Calculated properties

r2SCAN gives monoclinic TaBiCa2O6 (P21/m, #11) a unit cell volume (Z = 2) of 272.6 Å³ and a volume per atom of 13.63 Å³. PBEsol gives β-Co a unit cell volume of 41.67 Å³, a number of atoms in the cell of 4 and a volume per atom of 10.42 Å³. BLYP gives tetragonal PdTi5 (P4/mmm, #123) (remark: doubtful: it relaxed to a cell whose proportions differ from the given one's by over 8%) a unit cell volume of 103.9 Å³ and a number of formula units Z of 1. r2SCAN gives LaZrPt (P4/nmm) a unit cell volume (6 atoms) of 155.6 Å³.